DFT results

tetragonal Hf2RuPdSn2 in P-4m2, element: Sn; r2SCAN, harmonic; root-mean-square displacement of Sn along one axis at 298 K by r2SCAN 0.076 Å